Calculations on orthorhombic Fe5CoPd4 (space group Cmmm, no. 65) with LDA (remark: another spin order may be lower) yield a total magnetic moment per formula unit of 16.81 μ_B.